Computed values

| crystal | symmetry | case | method | result | experiment |
|---|---|---|---|---|---|
| Zn2BeCdS4 | #160 | at the lattice parameters of MgBeZn2S4 | HSE12 | calculated energy gap 3.43 eV | - |
| T2-phase Ta5GeB2 | - | - | r²SCAN | ratio of the two largest principal plasma energies (smaller/larger) 1; flat-surface absorptance averaged over the solar spectrum 46 %; visible light transmittance of a film 10 nm thick 24 %; plasmonic FOM (−Re ε/Im ε) at 350 nm 0.00; power reflection coefficient at 350 nm 43 %; difference in reflectivity between polarization directions at a wavelength of 350 nm 0 points | - |
| In2Au | #62 | biaxially strained by -2% in the (010) plane | r²SCAN | length of lattice vector a 7.369 Å; length of lattice vector b 4.303 Å; c 8.443 Å; crystallographic density D_x 10.58 g cm⁻³; average nearest-neighbor distance 2.798 Å; smallest first-neighbour distance of indium 2.739 Å | unstrained In2Au (Fm-3m): density = 10.3 g/cm³ |
| CuYBaTeSe2 | #63 | - | HSE06 with spin–orbit coupling | intrinsic σ/τ along the a axis at 600 K 1.8e-05 ×10¹⁸ per Ω m s; intrinsic σ/τ along the a axis at 900 K 0.0024 ×10¹⁸ per Ω m s; b-axis electrical conductivity per relaxation time σ/τ of the undoped material at 600 K 3.7e-06 ×10¹⁸ per Ω m s; b-axis electrical conductivity per relaxation time σ/τ of the undoped material at 900 K 0.00051 ×10¹⁸ per Ω m s; conductivity-to-relaxation-time ratio (undoped, c direction, 600 K) 8e-06 ×10¹⁸ per Ω m s; conductivity-to-relaxation-time ratio (undoped, c direction, 900 K) 0.0011 ×10¹⁸ per Ω m s | - |
| PdNiLaSbAs | #129 | - | r²SCAN | formation energy per atom -0.97 eV atom⁻¹ | - |
| IrPdLiF6 | #163 | - | r²SCAN | formation energy relative to the convex hull 16 meV per atom; atomization energy per atom 3.90 eV atom⁻¹; crystallographic density D_x 6.44 g cm⁻³; ΔE_f with SOC -1.902 eV atom⁻¹ | - |
| Pb5SnSi2 | #82 | - | GGA-PBEsol | formation energy per atom 0.36 eV atom⁻¹ | - |
| NiNa2IO6 | #12 | - | r²SCAN | Fermi-level density of states 0.48 per eV per atom | - |